DFT results

Au₂N₂C₂SO (Pm, monoclinic) by DSH -> calculated band gap 3.56 eV
Ag₂MnP₂S₆ (C2/c, monoclinic) by HSE06 -> calculated band gap 3.26 eV
TlTmGeCl₆ (P312, trigonal) by HSE06 (remark: 4f levels left out) -> calculated band gap 4.58 eV
CdSn₄S₅ (R3̄m, rhombohedral) by HSE06 -> calculated band gap 0.20 eV
Mg₇Sn (I4/mmm, tetragonal), (100) slab, slab thickness = 4.5 Å by BEEF-vdW -> calculated band gap 0.00 eV
Fr2ZnFe(CN)6 (Fm-3m) by HSE06 -> calculated band gap 5.72 eV
RbBrO₃ (R3m, rhombohedral) by HSE06 -> calculated band gap 5.40 eV
Rb6Te2O9 (C2/c) by HSE06 -> calculated band gap 2.77 eV
tetragonal spinel LiZnNbO₄ by HSE06 -> calculated band gap 4.59 eV
Zr₂IrGe₂ (C2/m, monoclinic) by r2SCAN -> calculated band gap 0.00 eV
BaPdAg2In4 (R-3m), (10-10) surface, 6.7 Å film by r2SCAN -> calculated band gap 0.00 eV
Dy(SeO₃)Cl (Pnma, orthorhombic) by HSE06 (remark: 4f levels left out) -> calculated band gap 6.03 eV